First-principles data

When CuTcBr6 (space group C2/m) is calculated with r²SCAN+rVV10, the volume per atom is 26.9 Å³ per atom.
When Fe6O5F7 (space group C2) is calculated with r²SCAN + SOC, the magnetic anisotropy constant K is 0.37 MJ/m³ and the E_MCA is 0.078 meV per magnetic atom.
When Zr4InC2Bi (space group P-6m2) is calculated with r²SCAN, the average imaginary part of the interband relative permittivity (800–2500 nm) is 33.
We ran r²SCAN on NdAuGe (space group P63mc) and found that its resistivity–mean free path product along the worst axis is 94.1 ×10⁻¹⁶ Ω m².
Experimentally, Si (Fd-3m) has a static permittivity of 11.9 (bulk). When hexagonal diamond silicon (space group P63/mmc) is calculated with r²SCAN, the low-frequency dielectric constant is 11.7.
When CoGa2SSe3 (space group P1) is calculated with HSE (remark: not the ground state), the net magnetic moment μ is 0.43 Bohr magnetons per atom.
When Ag4Si2TeSe5 (space group Cm) is calculated with HSE, the computed band-gap energy is 0.80 eV.
We ran r²SCAN on Ra2CaRuO6 (space group Fm-3m) and found that its N(EF) with SOC is 0.51 per eV per atom.
We ran r²SCAN on the (11-1) surface of Cr5S8 (space group C2/m) (outermost layer S, subsurface S and Cr) and found that its WF is 5.65 eV.
When MnO(PO4) (space group C2/c) is calculated with r²SCAN+U, the splitting between the top valence band and the next same-spin band is 0.03 eV.
When the (100) surface of AcZnAsO (space group P4/nmm) (6.2 Å film) is calculated with r²SCAN, the VBM depth below vacuum is 3.55 eV.
We ran r²SCAN on Lu2In (space group P63/mmc) and found that its volume per atom is 25.9 Å³ per atom.